Simulation summary

Q: What does r2SCAN+rVV10 give for C16H32CoN2O16P4 in P-1?
A: The nearest neighbours (H–O) is 0.97 Å, the nearest neighbours (N–H) is 1.03 Å, the nearest neighbours (H–C) is 1.08 Å, the nearest neighbours (C–C) is 1.39 Å, the nearest neighbours (P–O) is 1.50 Å and the nearest neighbours (Co–O) is 2.04 Å.

Q: What does r2SCAN meta-GGA give for MnAsSe in P21/c, No. 14?
A: The nearest neighbours (As–Se) is 2.41 Å and the nearest neighbours (Mn–As) is 2.59 Å.

Q: What does r2SCAN+rVV10 give for LiAg2CeCl8 in P2/m, No. 10?
A: The nearest neighbours (Ag–Cl) is 2.50 Å, the nearest neighbours (Li–Cl) is 2.56 Å and the nearest neighbours (Ce–Cl) is 2.60 Å.

Q: What does r2SCAN+rVV10 give for ordered Mg0.2Hg0.8Se in I-4m2, No. 119?
A: The nearest neighbours (Mg–Se) is 2.57 Å and the nearest neighbours (Hg–Se) is 2.66 Å.

Q: What does r2SCAN meta-GGA give for Ni4RhPt7 in P-1, No. 2?
A: The nearest neighbours (Ni–Pt) is 2.58 Å and the nearest neighbours (Rh–Pt) is 2.69 Å.

Q: What does r2SCAN meta-GGA give for EuAl2Si2O8 in P-3, No. 147?
A: The nearest neighbours (Si–O) is 1.59 Å, the nearest neighbours (Al–O) is 1.70 Å and the nearest neighbours (Eu–O) is 2.60 Å.

Q: What does r2SCAN+rVV10 give for C20H14ClNO2 in P-1, No. 2?
A: The nearest neighbours (H–O) is 1.01 Å, the nearest neighbours (C–H) is 1.08 Å, the nearest neighbours (C–O) is 1.22 Å, the nearest neighbours (C–N) is 1.30 Å, the nearest neighbours (C–C) is 1.38 Å and the nearest neighbours (C–Cl) is 1.73 Å.

Task: estimate the r2SCAN meta-GGA result for perovskite sodium zinc fluoride.
Answer: nearest neighbours (Zn–F) 2.03 Å and nearest neighbours (Na–F) 2.27 Å

Q: What does r2SCAN+U+rVV10 give for Rb3Mn2I2Cl5 in I4/mmm, No. 139?
A: The nearest neighbours (Mn–Cl) is 2.54 Å, the nearest neighbours (Mn–I) is 2.88 Å and the nearest neighbours (Rb–Cl) is 3.42 Å.

Q: What does r2SCAN meta-GGA give for Mn3Fe in Pmm2, No. 25?
A: The nearest neighbours (Fe–Fe) is 2.65 Å and the nearest neighbours (Mn–Mn) is 2.65 Å.

Q: What does r2SCAN+U give for NiTaO4 in P2/c, No. 13?
A: The nearest neighbours (Ni–O) is 1.87 Å and the nearest neighbours (Ta–O) is 1.90 Å.

Q: What does r2SCAN meta-GGA give for cerium mononitride (CeN) in Fm-3m, No. 225?
A: The nearest neighbours (Ce–N) is 2.54 Å.

Task: estimate the r2SCAN meta-GGA result for YbTaO4 in P2/c.
Answer: nearest neighbours (Ta–O) 1.87 Å and nearest neighbours (Yb–O) 2.26 Å

Q: What does r2SCAN meta-GGA give for Ca2La2Rh in P4/mmm, No. 123?
A: The nearest neighbours (La–Rh) is 2.78 Å, the nearest neighbours (Ca–Rh) is 2.97 Å and the nearest neighbours (Ca–Ca) is 3.94 Å.

Task: estimate the r2SCAN+U result for NiSeO2 in Pm, No. 6.
Answer: nearest neighbours (Se–O) 1.69 Å and nearest neighbours (Ni–O) 1.90 Å

Task: estimate the r2SCAN+rVV10 result for C17H14O2 in Cc, No. 9.
Answer: nearest neighbours (H–O) 1.03 Å, nearest neighbours (C–H) 1.08 Å, nearest neighbours (C–O) 1.27 Å and nearest neighbours (C–C) 1.35 Å

Task: estimate the r2SCAN+rVV10 result for palladium disulfide (PdS2) in C2/m, No. 12.
Answer: nearest neighbours (S–S) 2.08 Å and nearest neighbours (Pd–S) 2.35 Å

Task: estimate the r2SCAN meta-GGA result for Cu4SBr3 in Pmn21, No. 31.
Answer: nearest neighbours (Cu–S) 2.17 Å and nearest neighbours (Cu–Br) 2.47 Å

Task: estimate the r2SCAN meta-GGA result for MgZr(PO4)2·4H2O in P-1, No. 2.
Answer: nearest neighbours (H–O) 0.97 Å, nearest neighbours (P–O) 1.52 Å, nearest neighbours (Mg–O) 2.02 Å and nearest neighbours (Zr–O) 2.05 Å

Task: estimate the r2SCAN+rVV10 result for silicon monotelluride (SiTe) in C2, No. 5.
Answer: nearest neighbours (Si–Si) 2.37 Å and nearest neighbours (Si–Te) 2.53 Å

Q: What does r2SCAN+U give for Sr3CaMn2O8 in P4mm, No. 99?
A: The nearest neighbours (Mn–O) is 1.88 Å, the nearest neighbours (Ca–O) is 2.39 Å and the nearest neighbours (Sr–O) is 2.39 Å.

Task: estimate the r2SCAN+rVV10 result for BaPdAuSb2 in P21/m, No. 11.
Answer: nearest neighbours (Pd–Sb) 2.67 Å, nearest neighbours (Au–Sb) 2.82 Å and nearest neighbours (Ba–Au) 3.45 Å

Task: estimate the r2SCAN+rVV10 result for C17H20O in Cc, No. 9.
Answer: nearest neighbours (C–H) 1.08 Å, nearest neighbours (C–C) 1.34 Å and nearest neighbours (C–O) 1.38 Å

Q: What does r2SCAN meta-GGA give for Sr2Mg(OH)6 in P21/c, No. 14?
A: The nearest neighbours (O–H) is 0.96 Å, the nearest neighbours (Mg–O) is 2.04 Å and the nearest neighbours (Sr–O) is 2.52 Å.